DFT results

With an optimally tuned hybrid (PBE-based, with a spin-orbit correction), we obtain for SrZnB2O5 (C2) a calculated smallest vertical gap minus fundamental gap at the optimally tuned hybrid level of 0.53 eV.
Calculations on diboron trioxide-II with an optimally tuned hybrid (PBE-based) yield a calculated smallest vertical gap minus fundamental gap at the optimally tuned hybrid level of 0.22 eV, a tuned short-range Hartree–Fock exchange fraction of 37.9 % and a spread of the Wannier function used for tuning of 0.77 Å².